First-principles data

orthorhombic BaP₄Te₂ (Pnma), C substituting for P, site 8d at 0.07 0.01 0.46 by r²SCAN+rVV10 with HSE06 band edges -> spectral width of the emission at T = 300 K (e⁻ capture, initial q = 0) 0.32 eV
rhombohedral O₃Rb₂Sn₂ (R3̄m), Bi substituting for Sn, 25% Bi by AM05 -> calculated largest gap near EF 0.764 eV, calculated HOMO-LUMO gap 0.000 eV
hexagonal Si₃ZnZr₅ (P6₃/mcm) by DFT (r2SCAN) -> reflectance at 450 nm 47 %, reflectance at 550 nm 51 %, reflectance at 633 nm 50 %, reflectance at 650 nm 49 %
cubic FeHf₂Mn (Fm3̄m) by DFT (r2SCAN) (remark: metallic, and in good metals electrons carry most of the heat) -> Pugh's ratio B/G 2.38, longitudinal acoustic velocity 3.57 km s⁻¹, shear-wave speed cs 1.86 km s⁻¹, average sound speed v_avg 2.08 km s⁻¹, TD 240 K, minimum phonon thermal conductivity 0.61 W/(m·K)
orthorhombic CaPd₂Sn (001) (Pmmn), 10.6 Å film by DFT (r2SCAN) -> specific surface energy 0.62 J m-2
rhombohedral V₃WZr₂ (R3̄m) by DFT (r2SCAN) -> Im ε_inter at ħω = 0.5 eV 93, Im ε_inter at ħω = 0.75 eV 60, Im ε_inter at ħω = 1 eV 38, Im ε_inter at ħω = 1.25 eV 34, Im ε_inter at ħω = 1.5 eV 33, Im ε_inter at ħω = 2 eV 35
P21/m TiS3(101) on Cmcm InPO4(010) by r²SCAN+rVV10 with HSE06 band edges -> valence band offset ΔEv (positive if lower in InPO₄) 2.70 eV, conduction band offset ΔEc (positive if lower in InPO₄) -0.747 eV
tetragonal AlCScZr₂ (P4/mmm) by DFT (r2SCAN) -> reflectance at 450 nm 59 %, reflectance at 550 nm 51 %, reflectance at 633 nm 49 %, reflectance at 650 nm 48 %